compound  symmetry  case  functional  remark  result  expt.
trigonal Ta2Si3C5  No. 156  -  r²SCAN  -  formation energy -0.06 eV atom⁻¹  -
tetragonal K2CdCl2Br2  No. 139  -  r²SCAN  -  lowest optical phonon frequency at Γ (imaginary shown as negative) 38.90 cm⁻¹; direction-averaged optical dielectric constant 2.817; static refractive index n(0) averaged over directions 1.679; extraordinary minus ordinary refractive index 0.014  -
CrRh4ZnGa2  P4/mmm  -  r²SCAN  -  logarithmic volume derivative of the magnetic moment 0.95; B 208 GPa  -
orthorhombic Rb2CoFeSe4  No. 70  -  r2SCAN+rVV10  -  formation energy -0.82 eV atom⁻¹  -
monoclinic SrLaTaVO6  No. 7  -  r2SCAN+U  -  V/N 12.9 Å³ per atom  -
monoclinic CuSn2GaO4  No. 12  -  r²SCAN  -  lowest optical phonon frequency at Γ (imaginary shown as negative) 82.62 cm⁻¹; direction-averaged optical dielectric constant 7.712; static refractive index n(0) averaged over directions 2.777  -
non-crystalline TiO2-PbO-SiO2 (molar ratio 69:18:13)  -  -  r2SCAN with HSE06's shift  a learned potential made the glass  theoretical optical band gap Eg from the Tauc plot 3.902 eV; refractive index at 633 nm 2.257  -
trigonal YTi2N3  No. 164  -  r²SCAN  -  near-Fermi-level density of states (DOS, window half-width ≈ 0.2 eV) 0.338 states/eV per atom  -
orthorhombic NaTiF4  No. 60  temperature: 300 K  r2SCAN+U  -  lattice thermal conductivity (kL) 2.3 W m-1 K-1; isotopically pure lattice thermal conductivity 2.4 W m-1 K-1; phonon thermal conductivity for a grain size of 100 nm 2.1 W m-1 K-1; phonon thermal diffusivity 0.88 mm²/s; constant-volume heat capacity 2.66 MJ/(m³ K); heat-capacity-weighted anharmonic linewidth-to-frequency ratio in percent 4.7  -
tetragonal GdGa6  No. 125  -  r²SCAN  -  average Bader charge of Gd 1.45 e; average Bader charge of Ga -0.24 e  -
tetragonal NaIn3As2S2  No. 115  -  r²SCAN  -  V/N 27.8 Å³ per atom  -
Ca6Bi3P  C2/m  -  r2SCAN+rVV10  -  E above hull 111 meV/atom; E_coh 3.48 eV atom⁻¹; crystallographic density Dx 4.30 g/cc; formation energy with SOC -1.013 eV atom⁻¹  -
orthorhombic IrMoO5  No. 51  -  HSE06  -  near-Fermi-level density of states (DOS, window half-width ≈ 0.4 eV) 0.225 states/eV per atom  -
orthorhombic rubidium perchlorate  -  mobile electrons  HSE06 + SOC  -  absolute Seebeck coefficient S(T = 300 K) at doping level N = 1e+18 cm⁻³ -414 μV/K; absolute Seebeck coefficient S(T = 300 K) at doping level N = 1e+19 cm⁻³ -223 μV/K; absolute Seebeck coefficient S(T = 300 K) at doping level N = 1e+20 cm⁻³ -72 μV/K  -
zirconium(IV) oxide  -  Vac_Zr-mediated Ge_Zr diffusion, monoclinic, -4 charge state  RPA+ on r2SCAN's orbitals  this method missed its lab check  migration energy along the [0 0 1] direction 2.70 eV  -
L21 TiCo2Ga  -  -  LDA  -  net magnetic moment μ 0.00 μB per atom  saturation moment per atom = 0.2 μB (L2_1)
ScAg8Zn2  -  (110) slab, ≈8-Å-thick layer with the outermost Ag substituted by Au, indices in the ordered crystal's lattice basis  vdW-DF3-opt2  -  near-Fermi-level density of states (DOS, window half-width ≈ 0.2 eV) 0.409 states/eV per atom  -
rhombohedral La2MgMnO6  No. 148  -  r2SCAN+U  -  crystallographic density Dx 6.45 g/cc; formation energy with respect to competing phases -76 meV/atom  -
monoclinic Sc2ZrAg6  No. 12  -  r²SCAN  -  electric field gradient Vzz at Sc 0.72 ×10²¹ V/m²; asymmetry parameter of the electric field gradient at Sc 0.22; Sc quadrupolar coupling constant CQ (absolute value) 3.85 MHz; highest zero-field quadrupole resonance frequency of the Sc nuclei 0.821 MHz; electric field gradient Vzz at Zr 1.97 ×10²¹ V/m²; asymmetry parameter of the electric field gradient at Zr 0.94  -
tetragonal tungsten tetrabromide oxide  No. 79  Se_Br, Δμ from equilibrium with the host's decomposition products  r2SCAN+rVV10 with HSE06 band edges  further charges may be stable  formation energy for EF in the middle of the band gap 1.23 eV  -
monoclinic zinc antimonite  No. 12  -  HSE06 with spin-orbit coupling where it matters, over all directions  -  effective mass of electrons 0.57 m0  -
monoclinic Fe2V2O7  No. 12  -  r2SCAN+U  -  formation energy -2.08 eV atom⁻¹  -
rhombohedral Ca2MgNi9  No. 166  -  r²SCAN  -  Ca 3d contribution to N(EF) in states per eV per Ca atom 0.18; Ni 3d contribution to N(EF) in states per eV per Ni atom 0.76  -
orthorhombic BaSr2SnS4  No. 74  Sn-119 Mossbauer data  r2SCAN+rVV10  -  isomeric shift of Sn referred to CaSnO3 or SnO2 4.07 mm/s; nuclear quadrupole splitting of Sn 0.06 mm/s; electric field gradient Vzz at Sn -0.70 ×10²¹ V/m²; asymmetry parameter of the electric field gradient at Sn 0.09  -